Calculated properties

vaterite-type YBO3 [C2/c]; DFT-HSE06; calculated smallest valence-to-conduction band separation at the same k-point 7.22 eV; calculated electronic band gap Eg with SOC included 7.20 eV; density 4.53 g/cm^3; E_compound − E_competing phases -94 meV per atom
CaCuLaS3 [Pnma, no. 62]; DFT-HSE06; calculated smallest valence-to-conduction band separation at the same k-point 2.44 eV; calculated electronic band gap Eg with SOC included 2.43 eV
In2SSe2 [C2/m, no. 12]; GW (G0W0 from r2SCAN); calculated smallest valence-to-conduction band separation at the same k-point 2.35 eV; QP weight at the VBM 0.75; Z factor at the conduction band edge 0.79; calculated electronic band gap Eg with SOC included 2.18 eV; calculated direct gap Eg,dir with spin-orbit coupling included 2.27 eV
AsCrTe [P2_13, no. 198]; DFT-HSE06; calculated smallest valence-to-conduction band separation at the same k-point 1.39 eV; calculated electronic band gap Eg with SOC included 1.01 eV
CaNiSi4O10 [P2]; DFT-HSE06; calculated smallest valence-to-conduction band separation at the same k-point 4.10 eV
Br3In [C2/m, no. 12]; r2SCAN+rVV10; calculated smallest valence-to-conduction band separation at the same k-point 3.12 eV
AlBa4NbO8 [P2_1/c, no. 14]; DFT-HSE06; calculated smallest valence-to-conduction band separation at the same k-point 4.50 eV; calculated electronic band gap Eg with SOC included 4.49 eV
V3O4F2 [P-1]; DFT-HSE06; calculated smallest valence-to-conduction band separation at the same k-point 1.77 eV